Mg4Zr5 (I4/mmm); EAM (force field); conventional cell volume (18 atoms) 392.4 Å³; volume per atom 21.80 Å³
BaMg2P2 (P-3m1); r²SCAN+rVV10; conventional cell volume 124.5 Å³; number of formula units Z 1
SiGe (Pmna); Tersoff (force field); conventional cell volume 170.2 Å³; number of formula units Z 4
Cu3In2Ag (Amm2); vdW-DF-C09; conventional cell volume 189.1 Å³; number of atoms in the cell 12
Y4Te3Se5 (Fmm2); optPBE-vdW; conventional cell volume 1242 Å³; number of formula units Z 4
MoWN2 (P3m1); r2SCAN meta-GGA; conventional cell volume (16 atoms) 160.2 Å³
Zr5Sn3O (P63/mcm); r2SCAN meta-GGA; conventional cell volume (18 atoms) 355.5 Å³
AgNO3 (R-3c); r2SCAN meta-GGA; conventional cell volume (hexagonal axes) 389.9 Å³; number of atoms in the cell 30; volume per atom 13.00 Å³
hexagonal WC (P-6m2); DFT-LDA; conventional cell volume (Z = 1) 20.25 Å³
Ge2BiSbTe5 (Cm); PET-MAD-S 1.6 (machine-learned potential); conventional cell volume (Z = 2) 589.8 Å³
Nb3Be2B4 (Cmmm); r2SCAN meta-GGA; conventional cell volume (Z = 2) 176.6 Å³
Ta3V3N10 (Amm2); r2SCAN meta-GGA; conventional cell volume 377.0 Å³; number of formula units Z 2
LiCa2Si3 (Fmmm); r2SCAN meta-GGA; conventional cell volume (48 atoms) 1020 Å³
La2ReO5 (P4/n); DFT (PBEsol); conventional cell volume (32 atoms) 458.6 Å³
anti-NiAs-type MoH; DFT (PBE); conventional cell volume (4 atoms) 35.28 Å³
ZrVSiN (R3m); MACE-MPA-0 (machine-learned potential); conventional cell volume (hexagonal axes) 163.6 Å³; number of formula units Z 3
CdS (P63mc); RPBE; conventional cell volume 217.2 Å³; number of formula units Z 4; volume per atom 27.15 Å³
GaAlP2 (P-4m2); GFN1-xTB (tight binding); conventional cell volume 87.70 Å³; number of formula units Z 1; volume per atom 21.92 Å³
Bi2Te3 (Pnma); rVV10; conventional cell volume 726.8 Å³; number of formula units Z 4; volume per atom 36.34 Å³
YNbO4 (P21/c); DFT (PBE); conventional cell volume 159.2 Å³; number of atoms in the cell 12
Cr2MoN3 (P-62c); DFT (PBE); conventional cell volume 107.5 Å³; number of formula units Z 2
GeSiO4 (Cmmm); PET-OMAD-S (machine-learned potential); conventional cell volume (12 atoms) 103.4 Å³; volume per atom 8.617 Å³
alpha-Cr; DFT (PBE); conventional cell volume 23.12 Å³; number of atoms in the cell 2
KLaTi2O6 (Amm2); PET-OMAD-S (machine-learned potential); conventional cell volume 239.7 Å³; number of formula units Z 2
Ge2ZrSnO6 (P4/mmm); DFT-LDA; conventional cell volume (10 atoms) 130.1 Å³
Nb6VGe (Pm-3); r2SCAN meta-GGA; conventional cell volume 137.2 Å³; number of formula units Z 1
Sm3Tb5N8 (R-3m); r2SCAN meta-GGA; conventional cell volume (hexagonal axes, Z = 3) 738.7 Å³
Fe2GaV (Fm-3m); DFT (PBEsol); conventional cell volume (Z = 4) 179.8 Å³
MnP4O11 (P21/c); r²SCAN+U; conventional cell volume (Z = 4) 897.3 Å³; volume per atom 14.02 Å³
BaSrTiSnO6 (I-4); rigid-ion Morse (force field) (remark: doubtful); conventional cell volume 261.6 Å³; number of formula units Z 2; volume per atom 13.08 Å³
SnPb3Se4 (Pm-3m); AM05; conventional cell volume 225.6 Å³; number of atoms in the cell 8
InAl2P3 (P3m1); DFT (PBE); conventional cell volume 135.6 Å³; number of atoms in the cell 6